r²SCAN run on tetragonal Cu2 Gd1 La1 O2 Te2 (#99) finished: sizes of spin moments (with spin-orbit coupling, Gd) = 6.84 μB
r2SCAN+rVV10 run on tetragonal Br6 Te1 Tl2 (#128) (remark: has imaginary modes; without LO-TO splitting) finished: highest zone-center phonon = 189 cm⁻¹
r²SCAN run on trigonal Ir2 Ru1 (#164) finished: lowest optical phonon at the zone centre (negative if imaginary) = 91.99 cm⁻¹
r2SCAN+rVV10 run on Li3TaO4 (001) (C2/c) with a CdZnTe2 (001) (P-4m2) [zincblende (100)] overlayer finished: work of separation = 0.75 J/m², shortest distance across = 1.96 Å, interface dipole = 0.69 eV
r²SCAN run on hexagonal Cs1 S4 Sc2 Tl1 (#187) finished: field gradient Vzz (Sc) = 0.63 ×10²¹ V/m², field gradient's asymmetry (Sc) = 0.00, quadrupole coupling size (Sc) = 3.35 MHz, highest NQR line (Sc) = 0.719 MHz
r2SCAN+U run on Mn2O(PO4) (P-1) finished: electron density of states mass = 5.0 m_e, effective density of conduction states at 300 K = 2.8e+20 per cm³, distance to the next conduction band of its spin = 0.33 eV, hole mass = 4.0 m_e, hole density of states mass = 5.2 m_e, effective density of valence states at 300 K = 3e+20 per cm³
r2SCAN+D3 run on tetragonal Bi1 Cu1 O1 Se1 (#129) finished: formation energy = -0.7 eV per atom
r²SCAN run on monoclinic Ba1 Cu3 Ga2 (#12) finished: electrons per atom (filled shells, Ga 4p) = 2.8, band centre from the Fermi level (filled shells, Ga 4p) = -2.65 eV